DFT results

## Sr3LiPd3 (space group Cmcm), +1.8% shear strain between [010] and [100]
SevenNet-l3i5 (machine-learned potential) results
energy relative to the unstrained cell: 0.453 meV/atom
shear stress: 0.309 GPa

## LaZnTl (space group P6₃/mmc)
r²SCAN results
states at the Fermi level per eV per atom of its element (La 5d): 0.59
states at the Fermi level per eV per atom of its element (La 4f): 0.046
states at the Fermi level per eV per atom of its element (Zn 3d): 0.007
states at the Fermi level per eV per atom of its element (Tl 6s): 0.008
states at the Fermi level per eV per atom of its element (Tl 6p): 0.20

## shandite Co₃Sn₂S₂(0001), terminated by half a plane of Sn, with S beneath
r²SCAN results
outer atoms move out from slab middle (Sn): -0.01 Å

## Ba₃ZnIn (space group Cmcm)
r2SCAN+rVV10 results
quadrupole coupling size (In): 30.2 MHz
highest NQR line (In): 5.02 MHz

## Co3AuSn2 (space group P-3m1), spins alternating (11-20) planes
r²SCAN results
density of states within about 0.4 eV of the Fermi level: 0.715 states/eV per atom
largest spin moment on one atom: 1.121 μB

## WAsO₄ (space group C2/m)
r²SCAN results
volume: 14.7 Å³/atom

## SrLa₂S₂F₄ (space group I4/mmm), magnesium atom occupying a lanthanum lattice site (MgLa), at the allowed chemical potentials that minimize its formation energy
r2SCAN with HSE06 band edges results
remark: further charges may be stable
formation energy with Fermi level in mid gap: 1.55 eV

## TmPdGe (space group Imm2)
r²SCAN results
states at the Fermi level per eV per atom of its element (Tm 5d): 0.39
states at the Fermi level per eV per atom of its element (Pd 4d): 0.20
states at the Fermi level per eV per atom of its element (Ge 4s): 0.015
states at the Fermi level per eV per atom of its element (Ge 4p): 0.36